{"compound": "D022 TaAl₃", "system": "ε_biax = -1% in the (100) plane", "method": "rSCAN", "density of electronic states g(E) within roughly 0.2 eV on either side of the Fermi level [states/eV per atom]": 0.145}
{"compound": "MgNi intermetallic", "space_group": "R-3m, rhombohedral", "method": "PBEsol", "density of electronic states g(E) within roughly 0.2 eV on either side of the Fermi level [states/eV per atom]": 0.753, "free-carrier plasma energy averaged over all directions [eV]": 4.695, "basal-plane Drude plasma energy ħω_p [eV]": 4.559, "intraband plasma energy for polarisation parallel to the c axis [eV]": 4.958, "direction-averaged ρλ [10⁻¹⁶ Ω m²]": 8.999, "ρλ perpendicular to the c-axis [10⁻¹⁶ Ω m²]": 9.265}
{"compound": "CoBiS (cobalt bismuth sulfide)", "space_group": "Pmn2₁, orthorhombic", "method": "rev-vdW-DF2", "density of electronic states g(E) within roughly 0.2 eV on either side of the Fermi level [states/eV per atom]": 0.465}
{"compound": "Pb3Hg2Te5", "space_group": "R-3m", "method": "LDA", "density of electronic states g(E) within roughly 0.2 eV on either side of the Fermi level [states/eV per atom]": 0.183}
{"compound": "Sn3Ge5C2", "space_group": "Imm2", "method": "r²SCAN+rVV10", "density of electronic states g(E) within roughly 0.2 eV on either side of the Fermi level [states/eV per atom]": 0.153}
{"compound": "TaCuGe", "space_group": "Pnma", "system": "(001) surface, 7.4 Å film", "method": "HSE12s+SOC", "density of electronic states g(E) within roughly 0.2 eV on either side of the Fermi level [states/eV per atom]": 0.398}
{"compound": "WVC (tungsten vanadium carbide)", "space_group": "P-3m1, trigonal", "method": "PBEsol", "density of electronic states g(E) within roughly 0.2 eV on either side of the Fermi level [states/eV per atom]": 0.459, "G_VRH [GPa]": 161.7, "Young's modulus (Voigt–Reuss–Hill average) [GPa]": 405.9, "C11 [GPa]": 539.5, "C12 [GPa]": 129.3, "C13 [GPa]": 163.9}
{"compound": "CrNbCN", "space_group": "R3m", "method": "HSE06", "density of electronic states g(E) within roughly 0.2 eV on either side of the Fermi level [states/eV per atom]": 0.133, "spin polarization around the Fermi energy [%]": -99.96, "largest atomic spin magnetic moment [μB]": 2.300}
{"compound": "TaW₃ intermetallic", "space_group": "P4/mmm, tetragonal", "method": "OFR2", "density of electronic states g(E) within roughly 0.2 eV on either side of the Fermi level [states/eV per atom]": 0.359, "Fermi-surface average of v_F [10⁵ m/s]": 7.754}
{"compound": "TaMo₈ intermetallic", "space_group": "I4/mmm, tetragonal", "method": "LAK", "density of electronic states g(E) within roughly 0.2 eV on either side of the Fermi level [states/eV per atom]": 0.461}
{"compound": "TiNbSb", "space_group": "I4/mmm", "method": "vdW-DF3-opt1", "density of electronic states g(E) within roughly 0.2 eV on either side of the Fermi level [states/eV per atom]": 0.739}
{"compound": "Ta₂W₃Nb₂ intermetallic", "space_group": "R-3m, rhombohedral", "method": "PBEsol", "density of electronic states g(E) within roughly 0.2 eV on either side of the Fermi level [states/eV per atom]": 0.818, "G_VRH [GPa]": 69.63, "Young's modulus (Voigt–Reuss–Hill average) [GPa]": 190.9, "C11 [GPa]": 338.9, "C12 [GPa]": 194.6, "C13 [GPa]": 209.7}
{"compound": "WH (tungsten hydride)", "space_group": "P6₃/mmc, hexagonal", "system": "ε_biax = -1.5% in the (0001) plane", "method": "PBEsol", "density of electronic states g(E) within roughly 0.2 eV on either side of the Fermi level [states/eV per atom]": 0.339, "Fermi-surface average of v_F [10⁵ m/s]": 4.848, "strain energy E_s [meV atom⁻¹]": 7.605, "average in-plane stress (tensile positive) [GPa]": -9.105}
{"compound": "Al4Ni3Ag", "space_group": "P-4m2", "method": "r²SCAN-L", "density of electronic states g(E) within roughly 0.2 eV on either side of the Fermi level [states/eV per atom]": 0.346}
{"compound": "MgZrRuAu intermetallic", "space_group": "P4mm, tetragonal", "method": "PBEsol", "density of electronic states g(E) within roughly 0.2 eV on either side of the Fermi level [states/eV per atom]": 0.544, "Fermi-surface average of v_F [10⁵ m/s]": 4.294, "G_VRH [GPa]": 46.00, "Young's modulus (Voigt–Reuss–Hill average) [GPa]": 123.0, "C11 [GPa]": 196.6, "C12 [GPa]": 93.07}
{"compound": "NbSnS₄ (niobium tin sulfide)", "space_group": "P2/m, monoclinic", "system": "cell parameters taken from NbPtS₄", "method": "rVV10", "density of electronic states g(E) within roughly 0.2 eV on either side of the Fermi level [states/eV per atom]": 0.482}